Compound & Space group & Method & Remark & Result \\
\hline
ZrTi4Nb3N8 & R3m & PET-OMAD-S (machine-learned potential) & - & cell volume V (hexagonal axes, 48 atoms) 483.0 Å³ \\
NbHfCN & R3m & PBEsol & - & cell volume V (hexagonal axes) 135.0 Å³; number of formula units Z 3; volume per atom 11.25 Å³ \\
calcium aluminum tin oxide (CaAl2SnO6) & No. 164 & vdW-DF3-opt2 & - & cell volume V 114.8 Å³; number of atoms in the cell 10; volume per atom 11.48 Å³ \\
Ga2BiSbS4 & No. 10 & PET-OMat-S (machine-learned potential) & - & cell volume V (Z = 1) 189.9 Å³; volume per atom 23.74 Å³ \\
Mg-Mn-Ga-Sn compound MgMn6Ga2Sn4 & No. 38 & r²SCAN & - & cell volume V (Z = 2) 462.0 Å³ \\
Nb-Mo compound Nb5Mo3 & No. 123 & OFR2 & - & cell volume V 133.7 Å³; number of atoms in the cell 8 \\
Cd3Hg2SeTe4 & No. 160 & SevenNet-0 (machine-learned potential) & - & cell volume V (hexagonal axes, 30 atoms) 1061 Å³ \\
K-Ag compound KAg & No. 221 & r2SCAN+rVV10 & - & cell volume V (2 atoms) 63.42 Å³ \\
BaCaP2S6 & No. 4 & PBE & - & cell volume V 497.4 Å³; number of formula units Z 2 \\
Mn-Pd-Hg compound MnPdHg & No. 107 & r²SCAN & - & cell volume V (Z = 2) 100.7 Å³; volume per atom 16.79 Å³ \\
indium aluminum gallium nitride (In3Al2GaN6) & No. 8 & MACE-MPA-0 (machine-learned potential) & - & cell volume V (24 atoms) 319.8 Å³ \\
LaTeO & No. 64 & PBEsol & - & cell volume V 549.3 Å³; number of formula units Z 8 \\
vanadium molybdenum silicide (V3Mo3Si2) & No. 155 & r2SCAN+D3(BJ) & - & cell volume V (hexagonal axes, Z = 3) 321.6 Å³ \\
lithium nickel hydride (LiNiH2) & No. 123 & r²SCAN & - & cell volume V (4 atoms) 28.40 Å³ \\
W2CrSe4Te2 & No. 156 & optB88-vdW & not the ground state; doubtful & cell volume V (Z = 1) 205.7 Å³ \\
Ba-Zn-Ga compound Ba8ZnGa2 & No. 12 & PET-MAD-S 1.6 (machine-learned potential) & - & cell volume V (Z = 2) 955.9 Å³ \\